First-principles data

Experiment gives NaCaMn3Si5O14(OH) (P-1) a density of 3.46 g/cm³ (marsturite). Within r²SCAN+U, marsturite (NaCaMn3Si5O14(OH)) is found to have a shear modulus μ of 52.8 GPa, a Young's modulus of 136 GPa, a lateral contraction ratio ν of 0.28, a ρ of 3.48 g cm⁻³, a bulk modulus (K) of 104 GPa and a universal elastic anisotropy index of 0.43.
La3Ni2B2N3 (space group I4/mmm) was studied in DFT (r2SCAN), where its shear modulus μ equals 72 GPa and its Young's modulus equals 187 GPa.
Within r²SCAN+rVV10, BiCoSb14Te24 (space group Cm) is found to have a shear modulus μ of 18 GPa and a Young's modulus of 45 GPa.
Experimentally, Gd2O3 (C-type cubic, Ia-3) has a bulk modulus of 134 GPa (B0' fixed at 4). Experimentally, Gd2O3 (Ia-3) has a density of 7.4 g/cm³ (approximate). Experimentally, Gd2O3 (cubic, Ia-3) has a Poisson's ratio of 0.276 (293 K). Experimentally, Gd2O3 (monoclinic, C2/m) has a shear modulus of 58 GPa (polycrystal, 293 K, zero porosity, read from graph). Experimentally, Gd2O3 (phase not stated) has a Young's modulus of 124 GPa (ceramic, containing about 2% Tb, sintered at 1500 C). Gd2O3 (space group R-3c) was studied in DFT (r2SCAN), where its shear modulus μ equals 58.4 GPa, its Young's modulus equals 154 GPa, its lateral contraction ratio ν equals 0.31, its ρ equals 7.87 g cm⁻³, its bulk modulus (K) equals 131 GPa and its universal elastic anisotropy index equals 0.26.
Within DFT (r2SCAN), ZrIrIn (space group P-62m) is found to have a shear modulus μ of 60.3 GPa, a Young's modulus of 161 GPa, a lateral contraction ratio ν of 0.33, a ρ of 11.7 g cm⁻³, a bulk modulus (K) of 156 GPa and a universal elastic anisotropy index of 0.57.
Measurements on Ho2Si2O7 (P-1) find a density of 6.15 g/cm³ (type B (triclinic), powder, X-ray density). Within DFT (r2SCAN), B-type Ho2Si2O7 is found to have a shear modulus μ of 57.3 GPa, a Young's modulus of 151 GPa, a lateral contraction ratio ν of 0.32, a ρ of 6.39 g cm⁻³, a bulk modulus (K) of 138 GPa and a universal elastic anisotropy index of 1.3.
Within DFT (r2SCAN), Hf2Zr2Mn6InGa (space group P2) is found to have a shear modulus μ of 79 GPa and a Young's modulus of 186 GPa.
NaHoSe2 (space group R-3m) was studied in r²SCAN+rVV10, where its shear modulus μ equals 30.8 GPa, its Young's modulus equals 75.4 GPa, its lateral contraction ratio ν equals 0.22, its ρ equals 5.79 g cm⁻³, its bulk modulus (K) equals 44.4 GPa and its universal elastic anisotropy index equals 0.42.
MgGaAlSiN4 (space group I-4) was studied in DFT (r2SCAN), where its shear modulus μ equals 116 GPa and its Young's modulus equals 291 GPa.
When NiFe2O4 (Fd-3m) is measured, the shear modulus is 73.4 GPa (polycrystal, 298 K) and the Young's modulus is 180 GPa. inverse spinel NiFe2O4 (space group Imma) was studied in r²SCAN+U, where its shear modulus μ equals 76 GPa and its Young's modulus equals 202 GPa.
Experimentally, ZrO2 (P42/nmc) has a Young's modulus of 200 GPa (TZP ceramic). Experimentally, ZrO2 (monoclinic, P21/c) has a shear modulus of 96.3 GPa (polycrystal, 298 K). Within r²SCAN+rVV10, ZrO2 (space group P42/nmc) is found to have a shear modulus μ of 79 GPa and a Young's modulus of 208 GPa.
Within DFT (r2SCAN), Heusler Ni2TaGa is found to have a shear modulus μ of 51.2 GPa, a Young's modulus of 142 GPa, a lateral contraction ratio ν of 0.39, a ρ of 11.8 g cm⁻³, a bulk modulus (K) of 215 GPa and a universal elastic anisotropy index of 4.9.
LiCa2Cu4FeO8 (space group P-4m2) was studied in r²SCAN+U, where its shear modulus μ equals 66 GPa and its Young's modulus equals 172 GPa.
Within DFT (r2SCAN), TiVGaN (space group P-3m1) is found to have a shear modulus μ of 122 GPa and a Young's modulus of 299 GPa.
C6H6IKO4S (space group P2_1/c) was studied in r²SCAN+rVV10, where its shear modulus μ equals 6.7 GPa, its Young's modulus equals 17.2 GPa, its lateral contraction ratio ν equals 0.28, its ρ equals 2.34 g cm⁻³, its bulk modulus (K) equals 12.2 GPa and its universal elastic anisotropy index equals 1.3.
VMnCo4Ge2 (space group R-3m) was studied in DFT (r2SCAN), where its shear modulus μ equals 101 GPa and its Young's modulus equals 261 GPa.
Ba2ScPt7As3 (space group I-4m2) was studied in DFT (r2SCAN), where its shear modulus μ equals 39.7 GPa, its Young's modulus equals 108 GPa, its lateral contraction ratio ν equals 0.35, its ρ equals 12.3 g cm⁻³, its bulk modulus (K) equals 122 GPa and its universal elastic anisotropy index equals 2.1.
Within DFT (r2SCAN), TiNb14V (space group P4/mmm) is found to have a shear modulus μ of 34.3 GPa, a Young's modulus of 96.1 GPa, a lateral contraction ratio ν of 0.40, a ρ of 8.18 g cm⁻³, a bulk modulus (K) of 166 GPa and a universal elastic anisotropy index of 1.1.
Within DFT (r2SCAN), PtAsTe (space group P213) is found to have a shear modulus μ of 46.5 GPa, a Young's modulus of 123 GPa, a lateral contraction ratio ν of 0.32, a ρ of 10.2 g cm⁻³, a bulk modulus (K) of 115 GPa and a universal elastic anisotropy index of 0.15.
La2Rh4Ge3Si (space group P-4m2) was studied in DFT (r2SCAN), where its shear modulus μ equals 49.0 GPa, its Young's modulus equals 132 GPa, its lateral contraction ratio ν equals 0.35, its ρ equals 8.46 g cm⁻³, its bulk modulus (K) equals 142 GPa and its universal elastic anisotropy index equals 0.14.
Ba2BiFeSe5 (space group Pnma) was studied in r²SCAN+rVV10, where its shear modulus μ equals 17.8 GPa, its Young's modulus equals 45.4 GPa, its lateral contraction ratio ν equals 0.27, its ρ equals 5.83 g cm⁻³, its bulk modulus (K) equals 32.1 GPa and its universal elastic anisotropy index equals 1.1.
Within DFT (r2SCAN), MnFeAl4 (space group P4/mmm) (no spin) is found to have a shear modulus μ of 71 GPa and a Young's modulus of 186 GPa.
Within r²SCAN+rVV10, Ba3Nb2S7 (space group I4/mmm) is found to have a shear modulus μ of 38 GPa and a Young's modulus of 98 GPa.
Within DFT (r2SCAN), BaCa2RhO5 (space group Immm) is found to have a shear modulus μ of 73.0 GPa, a Young's modulus of 185 GPa, a lateral contraction ratio ν of 0.27, a ρ of 5.37 g cm⁻³, a bulk modulus (K) of 131 GPa and a universal elastic anisotropy index of 0.49.
La4Pt3Te (space group P6_3/mmc) was studied in DFT (r2SCAN), where its shear modulus μ equals 29.2 GPa, its Young's modulus equals 77.1 GPa, its lateral contraction ratio ν equals 0.32, its ρ equals 9.00 g cm⁻³, its bulk modulus (K) equals 70.7 GPa and its universal elastic anisotropy index equals 0.07.
Within DFT (r2SCAN), Sr2Pd6SnP (space group R-3m) is found to have a shear modulus μ of 21.6 GPa, a Young's modulus of 59.9 GPa, a lateral contraction ratio ν of 0.39, a ρ of 7.45 g cm⁻³, a bulk modulus (K) of 90.4 GPa and a universal elastic anisotropy index of 2.0.
Within DFT (r2SCAN), Pd7Sb (space group Fm-3m) is found to have a shear modulus μ of 33.8 GPa, a Young's modulus of 95.2 GPa, a lateral contraction ratio ν of 0.41, a ρ of 11.6 g cm⁻³, a bulk modulus (K) of 175 GPa and a universal elastic anisotropy index of 3.2.
When Pb4Ga4GeS12 (P-421c) is measured, the density is 5.281 g/cm³ (tetragonal, calculated from X-ray cell). Pb4Ga4GeS12 (space group P-42_1c) was studied in DFT (r2SCAN), where its shear modulus μ equals 16.5 GPa, its Young's modulus equals 41.6 GPa, its lateral contraction ratio ν equals 0.26, its ρ equals 5.12 g cm⁻³, its bulk modulus (K) equals 28.3 GPa and its universal elastic anisotropy index equals 0.45.
ErOsB4 (space group Pbam) was studied in DFT (r2SCAN), where its shear modulus μ equals 196 GPa, its Young's modulus equals 467 GPa, its lateral contraction ratio ν equals 0.19, its ρ equals 11.1 g cm⁻³, its bulk modulus (K) equals 251 GPa and its universal elastic anisotropy index equals 0.06.
Within DFT (r2SCAN), Ta3W2B12 (space group R-3m) is found to have a shear modulus μ of 229 GPa and a Young's modulus of 548 GPa.
Within DFT (r2SCAN), LiCdGaF6 (space group P-31c) is found to have a shear modulus μ of 33.9 GPa, a Young's modulus of 89.2 GPa, a lateral contraction ratio ν of 0.31, a ρ of 4.75 g cm⁻³, a bulk modulus (K) of 79.9 GPa and a universal elastic anisotropy index of 0.86.
HfZrTiNi2Pd2As4 (space group Pm) was studied in DFT (r2SCAN), where its shear modulus μ equals 60.9 GPa, its Young's modulus equals 160 GPa, its lateral contraction ratio ν equals 0.31, its ρ equals 8.62 g cm⁻³, its bulk modulus (K) equals 141 GPa and its universal elastic anisotropy index equals 0.20.